Within r2SCAN, AlB (space group R-3m) is found to have an entropy at 298.15 K of 32.20 J/(mol K).

AlCu4Zr (space group F-43m) was studied in r2SCAN, where its formation energy relative to the convex hull equals 83 meV/atom, its cohesive energy equals 4.35 eV atom⁻¹, its density of states at the Fermi energy equals 0.51 per eV per atom, its Sommerfeld parameter γ from the bare DOS at EF equals 7.26 mJ/(mol K²) and its mass density equals 7.49 g/cm3.

PdCaSiN (space group P4/nmm) was studied in PBEsol+DMFT, where its Sommerfeld coefficient γ equals 2.608 mJ/(mol K²).

Within r2SCAN+rVV10, Bi2AuK2Rb3 (space group R-3m) is found to have a phonon entropy at 50 K of 118.4 J/(mol K), a phonon entropy at 100 K of 232.0 J/(mol K), a phonon entropy at 200 K of 362.4 J/(mol K), a phonon entropy at 298 K of 440.8 J/(mol K), a phonon entropy at 600 K of 579.2 J/(mol K) and a phonon entropy at 1000 K of 680.8 J/(mol K).

InPSe3S (space group P1) was studied in r2SCAN+rVV10, where its phonon entropy at 50 K equals 36.0 J/(mol K), its phonon entropy at 100 K equals 85.8 J/(mol K), its phonon entropy at 200 K equals 160.2 J/(mol K), its phonon entropy at 298 K equals 211.8 J/(mol K), its phonon entropy at 600 K equals 310.8 J/(mol K) and its phonon entropy at 1000 K equals 386.4 J/(mol K).

MnWB (space group C2/m) was studied in r2SCAN, where its formation energy relative to the convex hull equals 124 meV/atom, its cohesive energy equals 6.03 eV atom⁻¹, its density of states at the Fermi energy equals 0.30 per eV per atom, its Sommerfeld parameter γ from the bare DOS at EF equals 2.13 mJ/(mol K²), its mass density equals 12.42 g/cm3 and its heat of formation with spin-orbit effects included equals -0.223 eV atom⁻¹.

Within r2SCAN, harmonic, at constant volume, B6AsP5 (space group C222) is found to have a constant-volume heat capacity at 298 K (r2SCAN, harmonic approximation) of 179 J/(mol K).

EuMn2O8 (space group P-3m1) was studied in r2SCAN+rVV10, where its formation energy relative to the convex hull equals 207 meV/atom, its cohesive energy equals 4.64 eV atom⁻¹, its density of states at the Fermi energy equals 0.43 per eV per atom, its Sommerfeld parameter γ from the bare DOS at EF equals 11.1 mJ/(mol K²) and its mass density equals 4.19 g/cm3.

CoFe3N4 (space group P-43m) was studied in PBEsol+DMFT, where its Sommerfeld coefficient γ equals 13.512 mJ/(mol K²).

Au4PdSc (space group C2/m) was studied in r2SCAN, where its formation energy relative to the convex hull equals 44 meV/atom, its cohesive energy equals 4.13 eV atom⁻¹, its density of states at the Fermi energy equals 0.42 per eV per atom, its Sommerfeld parameter γ from the bare DOS at EF equals 5.94 mJ/(mol K²), its mass density equals 15.07 g/cm3 and its heat of formation with spin-orbit effects included equals -0.513 eV atom⁻¹.

Within r2SCAN+rVV10, TaO2I (space group Cmcm) is found to have a phonon entropy at 50 K of 12.8 J/(mol K), a phonon entropy at 100 K of 37.2 J/(mol K), a phonon entropy at 200 K of 78.0 J/(mol K), a phonon entropy at 298 K of 108.4 J/(mol K), a phonon entropy at 600 K of 170.0 J/(mol K) and a phonon entropy at 1000 K of 219.2 J/(mol K).

TaLaON2 (space group Pmc21) was studied in r2SCAN, where its phonon entropy at 50 K equals 10.5 J/(mol K), its phonon entropy at 100 K equals 34.0 J/(mol K), its phonon entropy at 200 K equals 79.5 J/(mol K), its phonon entropy at 298 K equals 115.5 J/(mol K), its phonon entropy at 600 K equals 191.5 J/(mol K) and its phonon entropy at 1000 K equals 252.5 J/(mol K).

Ir3BiBa2O12 (space group C2/m) was studied in r2SCAN, where its formation energy relative to the convex hull equals 39 meV/atom, its cohesive energy equals 4.85 eV atom⁻¹, its density of states at the Fermi energy equals 0.33 per eV per atom, its Sommerfeld parameter γ from the bare DOS at EF equals 13.9 mJ/(mol K²), its mass density equals 8.23 g/cm3 and its heat of formation with spin-orbit effects included equals -1.404 eV atom⁻¹.

Within r2SCAN+rVV10, Ce3CaRb4S8 (space group R-3m) is found to have a formation energy relative to the convex hull of 0.0 meV/atom, a cohesive energy of 4.77 eV atom⁻¹, a density of states at the Fermi energy of 0.88 per eV per atom, a Sommerfeld parameter γ from the bare DOS at EF of 33.4 mJ/(mol K²) and a mass density of 3.83 g/cm3.

VWAl (space group P3m1) was studied in r2SCAN, where its cohesive energy equals 5.59 eV atom⁻¹, its density of states at the Fermi energy equals 0.31 per eV per atom, its Sommerfeld parameter γ from the bare DOS at EF equals 2.19 mJ/(mol K²), its mass density equals 9.88 g/cm3 and its heat of formation with spin-orbit effects included equals -0.166 eV atom⁻¹.

Within r2SCAN+rVV10, non-crystalline In18.3Sn9.5Ga6.9Al3.4O61.9 (remark: a learned potential made the glass) is found to have a vibrational entropy at 300 K of 2.45 k_B per atom and a zero-point energy (ZPE) of 67.1 meV/atom.

Within r2SCAN, PtMnTi2Sb2 (space group R3m) is found to have a formation energy relative to the convex hull of 11 meV/atom, a cohesive energy of 4.53 eV atom⁻¹, a density of states at the Fermi energy of 0.31 per eV per atom, a Sommerfeld parameter γ from the bare DOS at EF of 4.44 mJ/(mol K²), a mass density of 8.48 g/cm3 and a heat of formation with spin-orbit effects included of -0.625 eV atom⁻¹.

Sr4Ni (space group Pm-3m) was studied in r2SCAN, where its formation energy relative to the convex hull equals 62 meV/atom, its cohesive energy equals 2.32 eV atom⁻¹, its density of states at the Fermi energy equals 0.69 per eV per atom, its Sommerfeld parameter γ from the bare DOS at EF equals 8.10 mJ/(mol K²) and its mass density equals 3.12 g/cm3.

In2Mg3Sr (space group C2/m) was studied in r2SCAN, where its formation energy relative to the convex hull equals 18 meV/atom, its cohesive energy equals 2.25 eV atom⁻¹, its density of states at the Fermi energy equals 0.37 per eV per atom, its Sommerfeld parameter γ from the bare DOS at EF equals 5.28 mJ/(mol K²) and its mass density equals 3.93 g/cm3.

ordered Ba0.5Sr0.5CuO2 (space group Amm2) was studied in r2SCAN, where its phonon entropy at 50 K equals 8.8 J/(mol K), its phonon entropy at 100 K equals 30.4 J/(mol K), its phonon entropy at 200 K equals 71.6 J/(mol K), its phonon entropy at 298 K equals 103.6 J/(mol K), its phonon entropy at 600 K equals 167.2 J/(mol K) and its phonon entropy at 1000 K equals 216.8 J/(mol K).

Within PBEsol+DMFT, Mg3HfTi2Ni6 (space group Cmmm) is found to have a Sommerfeld coefficient γ of 23.44 mJ/(mol K²).

Y4SbTe2S (space group P2/m) was studied in r2SCAN+rVV10, where its formation energy relative to the convex hull equals 55 meV/atom, its cohesive energy equals 5.23 eV atom⁻¹, its density of states at the Fermi energy equals 0.41 per eV per atom, its Sommerfeld parameter γ from the bare DOS at EF equals 7.76 mJ/(mol K²), its mass density equals 5.85 g/cm3 and its heat of formation with spin-orbit effects included equals -1.695 eV atom⁻¹.

Au2YSb (space group R3m) was studied in r2SCAN, where its formation energy relative to the convex hull equals 98 meV/atom, its cohesive energy equals 4.06 eV atom⁻¹, its density of states at the Fermi energy equals 0.20 per eV per atom, its Sommerfeld parameter γ from the bare DOS at EF equals 1.84 mJ/(mol K²), its mass density equals 10.38 g/cm3 and its heat of formation with spin-orbit effects included equals -0.686 eV atom⁻¹.

Within r2SCAN, Ru2CuRbO8 (space group R-3) is found to have a formation energy relative to the convex hull of 60 meV/atom, a cohesive energy of 4.32 eV atom⁻¹, a density of states at the Fermi energy of 0.25 per eV per atom, a Sommerfeld parameter γ from the bare DOS at EF of 7.2 mJ/(mol K²) and a mass density of 4.31 g/cm3.

NiSb3 was studied in r2SCAN, where its volume change relative to the constituent elements equals -7.99 %, its ΔHf equals -50.60 kJ/mol, its ΔE vs. competing phases equals 5.84 kJ/mol, its Young's modulus of elasticity equals 100.600 GPa, its B equals 79.3 GPa and its elastic shear modulus equals 39.0 GPa.

Within r2SCAN, W6Mo3Cr (space group P21/m) is found to have a formation energy relative to the convex hull of 54 meV/atom, a cohesive energy of 6.77 eV atom⁻¹, a density of states at the Fermi energy of 0.47 per eV per atom, a Sommerfeld parameter γ from the bare DOS at EF of 11.2 mJ/(mol K²), a mass density of 15.55 g/cm3 and a heat of formation with spin-orbit effects included of 0.056 eV atom⁻¹.

Within r2SCAN, CaPdPtGe2 (space group P4/nmm) is found to have a formation energy relative to the convex hull of 0.0 meV/atom, a cohesive energy of 4.72 eV atom⁻¹, a density of states at the Fermi energy of 0.43 per eV per atom, a Sommerfeld parameter γ from the bare DOS at EF of 5.05 mJ/(mol K²), a mass density of 8.60 g/cm3 and a heat of formation with spin-orbit effects included of -0.785 eV atom⁻¹.

Within PBEsol+DMFT, TaMoCuPt (space group Pmmm) (on the lattice of TaMoIrPt) is found to have a Sommerfeld coefficient γ of 9.256 mJ/(mol K²).

Mg2SrP2 (space group P-3m1) was studied in PET-OMAD-S (machine-learned potential), where its entropy at 298.15 K equals 138.30 J/(mol K).

Within r2SCAN, cubic ScB12 is found to have a formation energy relative to the convex hull of 0.0 meV/atom, a cohesive energy of 6.25 eV atom⁻¹, a density of states at the Fermi energy of 0.08 per eV per atom, a Sommerfeld parameter γ from the bare DOS at EF of 2.3 mJ/(mol K²) and a mass density of 2.86 g/cm3. When it is measured, the density is 2.836 g/cm³ (cubic, X-ray density).

CoIrHfSc (110) (space group F-43m) (9.0 Å film) was studied in PBEsol+DMFT, where its Sommerfeld coefficient γ equals 8.724 mJ/(mol K²).

Within PBEsol+DMFT, Ga5FeNi4 (space group P4/mmm) (on the lattice of Ru4FeGa5) is found to have a Sommerfeld coefficient γ of 18.36 mJ/(mol K²).